| compound | symmetry | theory | cell volume V (20 atoms) [Å³] |
|---|---|---|---|
| Ti<sub>2</sub>BiKO<sub>6</sub> | Amm2, #38 | SevenNet-0 (machine-learned potential) | 255.1 |